Compound  Space group  Theory  DOS at the Fermi level [per eV per atom]
cubic Np3Te4  No. 220  r2SCAN+rVV10  0.56
tetragonal In5NiSr  No. 123  r2SCAN  0.40
Y5PtSb2  Pnma  r2SCAN+rVV10  0.46
orthorhombic Ga4IrRhSc2  No. 38  r2SCAN  0.56